Calculated properties

tetragonal iron gallium sulfide FeGa2S4 (P-42m, No. 111) / r²SCAN+SOC (remark: not the ground state) / max. atomic spin moment ms: 3.394 μ_B / maximum absolute site-resolved orbital moment m_orb: 0.064 μ_B
orthorhombic magnesium zinc cobalt oxide Mg14ZnCoO16 (Pmmm, No. 47) / r²SCAN+U / magnetization M: 0.00 Bohr magnetons per atom